Computed values

DFT (PBEsol) predicts that SrNiSi [P4/nmm] has a unit cell volume of 134.7 Å³ and a number of atoms in the cell of 6.

r2SCAN meta-GGA gives Mn6TiO8 [Fm-3m, #225] a conventional cell volume (60 atoms) of 676.2 Å³.

PBE+U gives K2Mo3O10 [C2/c, #15] a unit cell volume (60 atoms) of 1067 Å³ and a volume per atom of 17.79 Å³.

MACE-MPA-0 (machine-learned potential) gives Ta2V2CN3 [P3m1, #156] a unit cell volume of 77.82 Å³ and a number of formula units Z of 1.

r2SCAN meta-GGA predicts that W2Ir3Zn [P4/mmm, #123] has a volume of the unit cell of 86.94 Å³ and a number of formula units Z of 1.

SevenNet-0 (machine-learned potential) gives TiFe2Zn [P4/mmm, #123] (remark: doubtful: it relaxed to a cell whose proportions differ from the given one's by over 8%) a unit-cell volume of 49.75 Å³, a number of atoms in the cell of 4 and a volume per atom of 12.44 Å³.

r2SCAN meta-GGA gives Zr2TiNiPd3As4 [Pm, #6] a volume of the conventional unit cell of 190.6 Å³ and a number of formula units Z of 1.

r2SCAN meta-GGA gives Zr5Ir3Au7 [Imm2, #44] a volume of the unit cell of 542.7 Å³, a number of atoms in the cell of 30 and a volume per atom of 18.09 Å³.